Computed values

crystal & symmetry & theory & unscreened free-carrier plasma energy ħω_p [eV] & smallest principal Drude plasma energy ħω_p [eV] & lowest plasmon frequency [eV] & −ε1/ε2 at 633 nm & opaque-surface solar absorptance α_sol [%] & visible transmittance T_vis at a film thickness of 10 nm [%] \\
\hline
tetragonal calcium palladium copper arsenide (Ca2Pd4CuAs3) & P-4m2, tetragonal & r²SCAN & 4.00 & 3.14 & 13.80 & 0.24 & 44 & 39 \\
tetragonal intermetallic SrCa2LaPt & P4/mmm, tetragonal & r²SCAN & 2.79 & 2.51 & 10.49 & 0.55 & 42 & 43 \\